Computed values

| compound | symmetry | functional | result |
|---|---|---|---|
| Ta2Cu2Se5 | Cmcm, no. 63 | r²SCAN+rVV10 | unit cell volume 1428 Å³; number of formula units Z 8 |
| NiV | P4/mmm, no. 123 | rMS-RPBEl | unit cell volume (Z = 1) 23.37 Å³; volume per atom 11.69 Å³ |
| Zn8Sc3Y | P3m1, no. 156 | DFT (r2SCAN) | unit cell volume 205.3 Å³; number of atoms in the cell 12; volume per atom 17.11 Å³ |
| CdYAgTe3 | R3m, no. 160 | r²SCAN+rVV10 | unit cell volume (hexagonal axes) 583.4 Å³; number of atoms in the cell 18 |